Simulation summary

Calculations on melt-quenched amorphous Se0.39Si0.32Ge0.29 with r2SCAN+rVV10 (remark: a learned potential made the glass; this method failed its lab check; its conductivities tend to be low) yield a k_AF (T = 100 K) of 0.193 W/(m·K), a k_AF (T = 150 K) of 0.213 W/(m·K), a k_AF (T = 200 K) of 0.222 W/(m·K), a k_AF (T = 250 K) of 0.227 W/(m·K), a k_AF (T = 400 K) of 0.233 W/(m·K) and a k_AF (T = 500 K) of 0.234 W/(m·K).

Calculations on Ce3AlTiS7 (P6_3) with r2SCAN yield a crystal binding energy relative to isolated atoms of 5.48 eV per atom and a mass per unit volume of 4.40 g cm⁻³.

Calculations on Rb2GdTbS4 (P-3m1) with r2SCAN+rVV10 yield a conduction-band effective mass parallel to the ab plane of 0.61 m_e and a conduction-band effective mass along c of 0.69 m_e.

Calculations on Na2HF (P4/mmm) with PBEsol yield a median optical transition energy E_med of 7.206 eV.